hexagonal Bi1 Cs4 K2 P1 in P-6m2 was studied in r2SCAN+rVV10, where its principal component of the electric field gradient at the bismuth site equals 8.31 ×10²¹ V/m², its electric field gradient asymmetry η at the bismuth nucleus equals 0.00, its size of the Bi NMR quadrupolar coupling C_Q equals 84.8 MHz, its highest-frequency Bi NQR line equals 14.1 MHz, its principal component of the electric field gradient at the phosphorus site equals -0.97 ×10²¹ V/m² and its electric field gradient asymmetry η at the phosphorus nucleus equals 0.00. Within r2SCAN+rVV10, Tl2SnAs2Se6 in P-3 is found to have a principal component of the electric field gradient at the thallium site of -0.61 ×10²¹ V/m², an electric field gradient asymmetry η at the thallium nucleus of 0.00, a principal component of the electric field gradient at the tin site of -1.29 ×10²¹ V/m², an electric field gradient asymmetry η at the tin nucleus of 0.00, a principal component of the electric field gradient at the arsenic site of -16.0 ×10²¹ V/m² and an electric field gradient asymmetry η at the arsenic nucleus of 0.00. Within r2SCAN+U+rVV10, trigonal Br6 Cs1 Sn1 V1 in P312 is found to have a principal component of the electric field gradient at the vanadium site of 0.143 ×10²¹ V/m², an electric field gradient asymmetry η at the vanadium nucleus of 0.00, a size of the V NMR quadrupolar coupling C_Q of 0.179 MHz, a highest-frequency V NQR line of 0.038 MHz, a principal component of the electric field gradient at the bromine site of -21.1 ×10²¹ V/m² and an electric field gradient asymmetry η at the bromine nucleus of 0.75. orthorhombic F1 Mn1 O1 in Imma was studied in r2SCAN+U, where its principal component of the electric field gradient at the manganese site equals 1.28 ×10²¹ V/m², its electric field gradient asymmetry η at the manganese nucleus equals 0.34, its size of the Mn NMR quadrupolar coupling C_Q equals 10.2 MHz, its highest-frequency Mn NQR line equals 2.99 MHz, its principal component of the electric field gradient at the oxygen site equals -7.94 ×10²¹ V/m² and its electric field gradient asymmetry η at the oxygen nucleus equals 0.34.